We ran DFT (r2SCAN) on Pb7Mn2Si6O21 in R-3 and found that its net moment is 0.00 μB/formula unit.
We ran DFT (r2SCAN) on AuAl31O48 in R3 (remark: the magnetic order is undecided) and found that its net moment is 2.00 μB/formula unit.
When Ti2TaMoCo12 in Fmm2 is calculated with BEEF-vdW (remark: another spin order may be lower), the net moment is 8.00 μB/formula unit.
We ran DFT (LDA) on B2 CoFe in Pm-3m and found that its net moment is 4.30 μB/formula unit.
We ran LAK on HgMnBr6 in C2/m (remark: another spin order may be lower) and found that its net moment is 3.00 μB/formula unit.
We ran DFT (r2SCAN) on Sc3Zr3Al2 in Pmmm and found that its net moment is 0.00 μB/formula unit.
We ran DFT (r2SCAN) on Zr3GeC2 in P6_3/mmc and found that its net moment is 0.00 μB/formula unit.
We ran DFT (r2SCAN) on Fe14GaGe in Cmmm and found that its net moment is 36.3 μB/formula unit.
We ran DFT-PBEsol on rhombohedral BiFeO3 in R3c and found that its net moment is 0.00 μB/formula unit.
We ran r²SCAN+U on CsFeO2 in Cc and found that its net moment is 0.00 μB/formula unit.
We ran vdW-DF-C09 on VMoCu10 in C2/m (remark: another spin order may be lower) and found that its net moment is 1.85 μB/formula unit.
When Dy2Cu3Ga in Cm is calculated with DFT (r2SCAN) (remark: 4f moments left out), the net moment is 0.00 μB/formula unit.
We ran DFT (r2SCAN) on Na3Pt4Ge4 in I-43m and found that its net moment is 0.00 μB/formula unit.
We ran r²SCAN+rVV10 on Ag2MgTe2 in P4_2/nmc and found that its net moment is 0.00 μB/formula unit.
We ran SOGGA on zircon DyVO4 (remark: other calculations of this phase find no net moment) and found that its net moment is 5.00 μB/formula unit.
We ran DFT-PBEsol on TaMoN in P4/nmm and found that its net moment is 0.00 μB/formula unit.
When Zr3TlB5 in R-3m is calculated with DFT (r2SCAN), the net moment is 0.00 μB/formula unit.
We ran OFR2 on CaFe2Ni3 in P6/mmm and found that its net moment is 7.30 μB/formula unit.
When Mg3MnSi2O8 in P2_1/c is calculated with DFT (r2SCAN) (remark: another spin order may be lower), the net moment is 5.00 μB/formula unit.
We ran HSEsol on spinel CdCr2O4 in Fd-3m (remark: other calculations of this phase find no net moment) and found that its net moment is 6.00 μB/formula unit.